First-principles data

Task: estimate the optB88-vdW result for Pt2S3Te (space group P3m1).
Answer: conventional cell volume 123.2 Å³ and number of atoms in the cell 6

Task: estimate the PET-OMat-S (machine-learned potential) result for monoclinic SnGeSi4N8 (space group Pm).
Answer: conventional cell volume 166.4 Å³ and number of formula units Z 1

Task: estimate the rev-vdW-DF2 result for orthorhombic AuS2TaO7 (space group Cmcm).
Answer: conventional cell volume 611.1 Å³ and number of atoms in the cell 44

Task: estimate the SCAN result for FeB-type HfSi (space group Pnma).
Answer: conventional cell volume (Z = 4) 133.8 Å³ and volume per atom 16.72 Å³

Q: What does PBEsol give for hexagonal In2As (indium arsenide) (space group P6_3/mmc)?
A: The conventional cell volume is 138.5 Å³ and the number of formula units Z is 2.

Task: estimate the r2SCAN result for Li2SrCl4 (space group I-4).
Answer: conventional cell volume (Z = 2) 324.8 Å³

Q: What does r²SCAN+SOC give for monoclinic Y-Sc-W compound YScW10 (space group C2/m)?
A: The conventional cell volume (Z = 2) is 403.8 Å³.

Task: estimate the PET-OMAD-S (machine-learned potential) result for Ta4GaB (space group P4/mcc).
Answer: conventional cell volume 179.4 Å³ and number of atoms in the cell 12